{"formula": "Sc4GeTe4", "sg": "C2/m, no. 12", "xc": "r²SCAN+rVV10", "phonon contribution to the entropy (T = 50 K) [J/(mol K)]": 37.8, "phonon contribution to the entropy (T = 100 K) [J/(mol K)]": 117.9, "phonon contribution to the entropy (T = 200 K) [J/(mol K)]": 243.9, "phonon contribution to the entropy (T = 298 K) [J/(mol K)]": 327.6, "phonon contribution to the entropy (T = 600 K) [J/(mol K)]": 479.7, "phonon contribution to the entropy (T = 1000 K) [J/(mol K)]": 594.0}
{"formula": "BiPd2F8", "sg": "C2/m, no. 12", "xc": "r²SCAN+rVV10", "E_above_hull [meV/atom]": 118, "cohesive energy [eV atom⁻¹]": 3.47, "Fermi-level density of states [per eV per atom]": 0.10, "unrenormalized Sommerfeld coefficient γ0 [mJ/(mol K²)]": 2.8, "volumetric mass density [g/cm³]": 6.01, "formation enthalpy with spin-orbit coupling [eV atom⁻¹]": -1.739}
{"formula": "ordered Sn0.75Ge0.25O2", "sg": "Immm, no. 71", "xc": "r²SCAN", "phonon contribution to the entropy (T = 50 K) [J/(mol K)]": 2.1, "phonon contribution to the entropy (T = 100 K) [J/(mol K)]": 10.5, "phonon contribution to the entropy (T = 200 K) [J/(mol K)]": 31.2, "phonon contribution to the entropy (T = 298 K) [J/(mol K)]": 50.7, "phonon contribution to the entropy (T = 600 K) [J/(mol K)]": 94.2, "phonon contribution to the entropy (T = 1000 K) [J/(mol K)]": 130.2}
{"formula": "Sc2Se", "sg": "C2/m, no. 12", "xc": "r²SCAN", "E_above_hull [meV/atom]": 105, "cohesive energy [eV atom⁻¹]": 4.65, "Fermi-level density of states [per eV per atom]": 0.66, "unrenormalized Sommerfeld coefficient γ0 [mJ/(mol K²)]": 4.65, "volumetric mass density [g/cm³]": 4.50}
{"formula": "amorphous Nb50Ti50 oxide", "xc": "r²SCAN+rVV10", "remark": "a learned potential made the glass", "vibrational entropy at room temperature [k_B per atom]": 2.20, "zero-point vibrational energy (ZPVE) [meV/atom]": 73.1}
{"formula": "GdAu3Al7", "sg": "R-3c", "xc": "r²SCAN", "E_above_hull [meV/atom]": 2, "cohesive energy [eV atom⁻¹]": 4.14, "Fermi-level density of states [per eV per atom]": 0.18, "unrenormalized Sommerfeld coefficient γ0 [mJ/(mol K²)]": 4.7, "volumetric mass density [g/cm³]": 7.88, "formation enthalpy with spin-orbit coupling [eV atom⁻¹]": -0.588}
{"formula": "Ca2Mn2O5", "sg": "Ima2, no. 46", "xc": "r²SCAN+U", "E_above_hull [meV/atom]": 73, "Fermi-level density of states [per eV per atom]": 0.23, "unrenormalized Sommerfeld coefficient γ0 [mJ/(mol K²)]": 4.77, "volumetric mass density [g/cm³]": 4.08}
{"formula": "antiperovskite Sc3AlC", "sg": "Pm-3m, no. 221", "xc": "r²SCAN", "phonon contribution to the entropy (T = 50 K) [J/(mol K)]": 4.0, "phonon contribution to the entropy (T = 100 K) [J/(mol K)]": 25.0, "phonon contribution to the entropy (T = 200 K) [J/(mol K)]": 74.5, "phonon contribution to the entropy (T = 298 K) [J/(mol K)]": 114.0, "phonon contribution to the entropy (T = 600 K) [J/(mol K)]": 193.5, "phonon contribution to the entropy (T = 1000 K) [J/(mol K)]": 255.5}
{"formula": "amorphous Hf35Al31Si26Zr8 oxide", "xc": "r²SCAN+rVV10", "remark": "a learned potential made the glass", "vibrational entropy at room temperature [k_B per atom]": 1.98, "zero-point vibrational energy (ZPVE) [meV/atom]": 84.1}
{"formula": "Zn3CoAl8O16", "sg": "P-4m2, no. 115", "xc": "r²SCAN+U", "isochoric molar heat capacity at 50 K [J/(mol K)]": 25, "isochoric molar heat capacity at 100 K [J/(mol K)]": 118, "isochoric molar heat capacity at 200 K [J/(mol K)]": 330, "isochoric molar heat capacity at 298 K [J/(mol K)]": 470, "isochoric molar heat capacity at 600 K [J/(mol K)]": 627, "isochoric molar heat capacity at 1000 K [J/(mol K)]": 672}
{"formula": "SiS2 (silicon disulfide)", "sg": "Pna2_1, no. 33", "xc": "r²SCAN", "phonon contribution to the entropy (T = 50 K) [J/(mol K)]": 6.0, "phonon contribution to the entropy (T = 100 K) [J/(mol K)]": 20.4, "phonon contribution to the entropy (T = 200 K) [J/(mol K)]": 47.7, "phonon contribution to the entropy (T = 298 K) [J/(mol K)]": 70.2, "phonon contribution to the entropy (T = 600 K) [J/(mol K)]": 116.7, "phonon contribution to the entropy (T = 1000 K) [J/(mol K)]": 153.6, "measured": "SiS2 (Ibam): standard entropy = 80.3 J/(mol K) (298 K)"}
{"formula": "TaP2 (tantalum diphosphide)", "sg": "P-1, no. 2", "xc": "r²SCAN", "linear CTE α_avg (300 K) [ppm/K]": 5.230, "Grüneisen parameter at room temperature": 1.197, "constant-pressure heat capacity at room temperature [J/(mol K)]": 64.83, "S_298.15 [J/(mol K)]": 67.83}
{"formula": "CuV2Te4", "sg": "Fd-3m, no. 227", "xc": "r²SCAN+rVV10", "E_above_hull [meV/atom]": 63, "cohesive energy [eV atom⁻¹]": 3.84, "Fermi-level density of states [per eV per atom]": 0.52, "unrenormalized Sommerfeld coefficient γ0 [mJ/(mol K²)]": 8.54, "volumetric mass density [g/cm³]": 6.43, "formation enthalpy with spin-orbit coupling [eV atom⁻¹]": -0.402}
{"formula": "CaIrGaSn", "sg": "Amm2, no. 38", "xc": "r²SCAN", "E_above_hull [meV/atom]": 24, "cohesive energy [eV atom⁻¹]": 4.46, "Fermi-level density of states [per eV per atom]": 0.38, "unrenormalized Sommerfeld coefficient γ0 [mJ/(mol K²)]": 3.64, "volumetric mass density [g/cm³]": 8.40, "formation enthalpy with spin-orbit coupling [eV atom⁻¹]": -0.628}
{"formula": "PuMgSnH", "sg": "P4/nmm", "xc": "r²SCAN", "E_above_hull [meV/atom]": 0.0, "cohesive energy [eV atom⁻¹]": 3.15, "Fermi-level density of states [per eV per atom]": 0.53, "unrenormalized Sommerfeld coefficient γ0 [mJ/(mol K²)]": 5.00, "volumetric mass density [g/cm³]": 8.11, "formation enthalpy with spin-orbit coupling [eV atom⁻¹]": -0.495}
{"formula": "Zr3Ni4Bi4", "sg": "I-42m, no. 121", "xc": "r²SCAN", "isochoric molar heat capacity at 50 K [J/(mol K)]": 87, "isochoric molar heat capacity at 100 K [J/(mol K)]": 185, "isochoric molar heat capacity at 200 K [J/(mol K)]": 245, "isochoric molar heat capacity at 298 K [J/(mol K)]": 261, "isochoric molar heat capacity at 600 K [J/(mol K)]": 271, "isochoric molar heat capacity at 1000 K [J/(mol K)]": 273}
{"formula": "CrAl12", "sg": "Im-3, no. 204", "xc": "PBEsol+DMFT", "electronic specific heat coefficient [mJ/(mol K²)]": 9.98}
{"formula": "monticellite (calcium magnesium orthosilicate) (CaMgSiO4)", "xc": "r²SCAN, quasi-harmonic to first order, at constant pressure, with the electrons' part, if any", "constant-pressure heat capacity Cp at room temperature computed with the r2SCAN functional [J/(mol K)]": 123.2, "measured": "heat capacity = 29.4 cal/(mol K) (298 K)"}
{"formula": "Cu3MnSe4", "sg": "I-42m, no. 121", "xc": "r²SCAN", "isochoric molar heat capacity at 50 K [J/(mol K)]": 75.2, "isochoric molar heat capacity at 100 K [J/(mol K)]": 137.6, "isochoric molar heat capacity at 200 K [J/(mol K)]": 179.2, "isochoric molar heat capacity at 298 K [J/(mol K)]": 190.4, "isochoric molar heat capacity at 600 K [J/(mol K)]": 196.8, "isochoric molar heat capacity at 1000 K [J/(mol K)]": 198.4}
{"formula": "Ti2VMo2", "sg": "R-3m, no. 166", "xc": "PBEsol+DMFT", "electronic specific heat coefficient [mJ/(mol K²)]": 20.645}
{"formula": "TiAgAl2", "sg": "P-6m2, no. 187", "xc": "PBEsol", "lowest zone-centre optic mode frequency (negative when imaginary) [cm-1]": 93.05, "linear CTE α_avg (300 K) [ppm/K]": 12.60, "basal-plane linear expansion coefficient α⊥ at room temperature [ppm/K]": 14.25, "c-axis coefficient of thermal expansion (CTE) at room temperature [ppm/K]": 9.295, "Grüneisen parameter at room temperature": 1.796, "constant-pressure heat capacity at room temperature [J/(mol K)]": 95.00}
{"formula": "Ti3InN", "sg": "Cmcm, no. 63", "xc": "r²SCAN", "phonon contribution to the entropy (T = 50 K) [J/(mol K)]": 6.5, "phonon contribution to the entropy (T = 100 K) [J/(mol K)]": 30.0, "phonon contribution to the entropy (T = 200 K) [J/(mol K)]": 79.5, "phonon contribution to the entropy (T = 298 K) [J/(mol K)]": 119.0, "phonon contribution to the entropy (T = 600 K) [J/(mol K)]": 198.0, "phonon contribution to the entropy (T = 1000 K) [J/(mol K)]": 260.0}
{"formula": "LiBaHg2F8", "sg": "P-1, no. 2", "xc": "r²SCAN", "E_above_hull [meV/atom]": 83, "cohesive energy [eV atom⁻¹]": 3.30, "Fermi-level density of states [per eV per atom]": 0.37, "unrenormalized Sommerfeld coefficient γ0 [mJ/(mol K²)]": 10.4, "volumetric mass density [g/cm³]": 6.20, "formation enthalpy with spin-orbit coupling [eV atom⁻¹]": -2.331}
{"formula": "PdPt4Ni3", "sg": "I4/mmm, no. 139", "case": "(110) in-plane biaxial strain of +1%", "xc": "PBEsol+DMFT", "electronic specific heat coefficient [mJ/(mol K²)]": 52.168}